MACE-MPA-0 (machine-learned potential) run on TiTaB2 (R-3m) finished: unit cell volume (hexagonal axes) = 141.9 Å³, number of atoms in the cell = 12
GGA-PBEsol run on orthorhombic molybdenum tungsten carbide MoWC (No. 31) finished: unit cell volume = 73.40 Å³, number of atoms in the cell = 6
r²SCAN run on orthorhombic Ti-Zn-Pt compound Ti4ZnPt (No. 65) finished: cell volume = 191.2 Å³, number of formula units Z = 2, volume per atom = 15.93 Å³
GFN1-xTB (tight binding) run on rhombohedral Al5P2As2Sb (No. 160) finished: unit cell volume (hexagonal axes) = 662.3 Å³, number of formula units Z = 3
SevenNet-l3i5 (machine-learned potential) run on tetragonal WSi2 (I4/mmm) finished: volume of the unit cell (6 atoms) = 82.17 Å³, volume per atom = 13.70 Å³
r2SCAN+U+rVV10 run on NaMnF4 (C2/m) finished: volume of the unit cell = 151.9 Å³, number of atoms in the cell = 12
r2SCAN-L run on tetragonal Sr-Pd-Al compound SrPdAl3 (No. 107) finished: volume of the unit cell (10 atoms) = 207.9 Å³, volume per atom = 20.79 Å³
GGA-PBEsol run on orthorhombic tungsten aluminum oxide WAlO4 (No. 71) finished: unit cell volume = 489.4 Å³, number of atoms in the cell = 48
GGA-PBEsol run on IrCo (I41/amd) finished: cell volume = 97.29 Å³, number of formula units Z = 4
MS2 run on orthorhombic Al2Ga3B3P8 (No. 16) finished: unit cell volume (16 atoms) = 266.6 Å³
r2SCAN+U run on tetragonal cerium thorium oxide Ce2Th3O9 (No. 119) finished: unit cell volume (28 atoms) = 441.8 Å³
HSE run on orthorhombic MgRb2HF3 (No. 71) finished: unit cell volume (14 atoms) = 232.9 Å³, volume per atom = 16.64 Å³
r2SCAN+rVV10 run on CaMnC (P4/nmm) finished: unit cell volume = 97.26 Å³, number of formula units Z = 2, volume per atom = 16.21 Å³
r²SCAN run on Hf6Sn2Ge (P-62m) finished: unit cell volume = 190.1 Å³, number of formula units Z = 1
rigid-ion Morse (force field) run on normal spinel TiMg2O4 finished: conventional cell volume (56 atoms) = 605.3 Å³
SevenNet-0 (machine-learned potential) run on TaNbN2 (P-6) finished: unit cell volume = 140.4 Å³, number of formula units Z = 3, volume per atom = 11.70 Å³